compound  symmetry  functional  electron band mass [m0]
magnesium cadmium zinc selenide (MgCd2ZnSe4)  No. 160  DFT (PBEsol)  0.09
SnGe3Si6  No. 119  MS1  0.28